{"compound": "ordered ScAs0.5P0.5", "space_group": "P4/mmm", "method": "r2SCAN", "Sc 3d PDOS per atom integrated over occupied states": 1.8, "As 4s PDOS per atom integrated over occupied states": 1.6, "arsenic 4s band centre (filled states only, Fermi level at zero) [eV]": -10.76, "As 4p PDOS per atom integrated over occupied states": 4.1, "arsenic 4p band centre (filled states only, Fermi level at zero) [eV]": -2.64, "P 3p PDOS per atom integrated over occupied states": 4.1}
{"compound": "La2Pt8Sb", "space_group": "Amm2", "method": "r2SCAN", "Sb 5s PDOS per atom integrated over occupied states": 1.5, "antimony 5s band centre (filled states only, Fermi level at zero) [eV]": -10.81, "Sb 5p PDOS per atom integrated over occupied states": 3.3, "antimony 5p band centre (filled states only, Fermi level at zero) [eV]": -4.63}
{"compound": "Bi4(P2Se6)3", "space_group": "P21/c", "method": "r²SCAN+rVV10", "Bi 6s PDOS per atom integrated over occupied states": 2.0, "Bi 6s-band center vs. VBM (occupied states) [eV]": -10.26, "Bi 6p PDOS per atom integrated over occupied states": 2.3, "P 3p PDOS per atom integrated over occupied states": 3.0, "Se 4p PDOS per atom integrated over occupied states": 4.4, "Se 4p-band center vs. VBM (occupied states) [eV]": -2.25}
{"compound": "C17H12Cl2FeO", "space_group": "P-1", "method": "r²SCAN+rVV10", "O 2p PDOS per atom integrated over occupied states": 4.6, "O 2p-band center vs. VBM (occupied states) [eV]": -3.91, "Cl 3p PDOS per atom integrated over occupied states": 5.0, "Cl 3p-band center vs. VBM (occupied states) [eV]": -4.21}
{"compound": "Sc2VGaC", "space_group": "P4/mmm", "method": "r2SCAN", "Ga 4p PDOS per atom integrated over occupied states": 2.7, "gallium 4p band centre (filled states only, Fermi level at zero) [eV]": -1.89, "C 2p PDOS per atom integrated over occupied states": 3.5, "carbon 2p band centre (filled states only, Fermi level at zero) [eV]": -3.24}
{"compound": "Zr3Cu2In3", "space_group": "P-62m", "method": "r2SCAN", "Zr 4d PDOS per atom integrated over occupied states": 3.2, "zirconium 4d band centre (filled states only, Fermi level at zero) [eV]": -1.77, "Cu 3d PDOS per atom integrated over occupied states": 9.6, "copper 3d band centre (filled states only, Fermi level at zero) [eV]": -3.38, "In 5s PDOS per atom integrated over occupied states": 1.1, "indium 5s band centre (filled states only, Fermi level at zero) [eV]": -5.94}
{"compound": "ordered ZrIn0.8Al0.2", "space_group": "P4/mmm", "method": "r2SCAN", "Zr 4d PDOS per atom integrated over occupied states": 3.1, "zirconium 4d band centre (filled states only, Fermi level at zero) [eV]": -1.60, "In 5s PDOS per atom integrated over occupied states": 1.1, "indium 5s band centre (filled states only, Fermi level at zero) [eV]": -6.17, "In 5p PDOS per atom integrated over occupied states": 2.3, "indium 5p band centre (filled states only, Fermi level at zero) [eV]": -2.79}
{"compound": "La3Ni2Al3", "space_group": "Cmcm", "method": "r2SCAN", "Al 3p PDOS per atom integrated over occupied states": 2.1, "aluminum 3p band centre (filled states only, Fermi level at zero) [eV]": -2.12}
{"compound": "ordered NiGe0.5Si0.5", "space_group": "Pmn21", "method": "r2SCAN", "Si 3p PDOS per atom integrated over occupied states": 2.8, "silicon 3p band centre (filled states only, Fermi level at zero) [eV]": -4.55}
{"compound": "Ag2SrAs2", "space_group": "P4/nmm", "method": "r2SCAN", "Ag 4d PDOS per atom integrated over occupied states": 9.8, "silver 4d band centre (filled states only, Fermi level at zero) [eV]": -4.89, "As 4s PDOS per atom integrated over occupied states": 1.8, "arsenic 4s band centre (filled states only, Fermi level at zero) [eV]": -10.83, "As 4p PDOS per atom integrated over occupied states": 4.1, "arsenic 4p band centre (filled states only, Fermi level at zero) [eV]": -2.87}
{"compound": "Rb7Cu3O8", "space_group": "P1", "method": "r2SCAN", "Rb 4p PDOS per atom integrated over occupied states": 5.9, "Rb 4p-band center vs. VBM (occupied states) [eV]": -10.48, "Cu 3d PDOS per atom integrated over occupied states": 9.0, "Cu 3d-band center vs. VBM (occupied states) [eV]": -3.02, "O 2p PDOS per atom integrated over occupied states": 5.2, "O 2p-band center vs. VBM (occupied states) [eV]": -1.82}
{"compound": "InAsSe3", "space_group": "C2/m", "method": "r²SCAN+rVV10", "In 5s PDOS per atom integrated over occupied states": 1.0, "In 5s-band center vs. VBM (occupied states) [eV]": -6.01, "In 5p PDOS per atom integrated over occupied states": 1.6, "As 4s PDOS per atom integrated over occupied states": 1.8, "As 4s-band center vs. VBM (occupied states) [eV]": -10.83, "As 4p PDOS per atom integrated over occupied states": 2.8}
{"compound": "AgFr5O2Te", "space_group": "P4/mmm", "method": "r²SCAN+rVV10", "Ag 4d PDOS per atom integrated over occupied states": 9.6, "Ag 4d-band center vs. VBM (occupied states) [eV]": -3.78, "O 2p PDOS per atom integrated over occupied states": 5.3, "O 2p-band center vs. VBM (occupied states) [eV]": -1.40, "Te 5s PDOS per atom integrated over occupied states": 1.9, "Te 5s-band center vs. VBM (occupied states) [eV]": -9.77}
{"compound": "SnNiLa", "space_group": "P-62m", "method": "r2SCAN", "Sn 5s PDOS per atom integrated over occupied states": 1.3, "tin 5s band centre (filled states only, Fermi level at zero) [eV]": -7.71, "Sn 5p PDOS per atom integrated over occupied states": 2.8, "tin 5p band centre (filled states only, Fermi level at zero) [eV]": -2.76}
{"compound": "Au2Sc7Te2", "space_group": "Imm2", "method": "r2SCAN", "Te 5p PDOS per atom integrated over occupied states": 4.6, "tellurium 5p band centre (filled states only, Fermi level at zero) [eV]": -4.44}
{"compound": "In3CoSc4", "space_group": "P4/mmm", "method": "r2SCAN", "In 5p PDOS per atom integrated over occupied states": 2.5, "indium 5p band centre (filled states only, Fermi level at zero) [eV]": -2.57}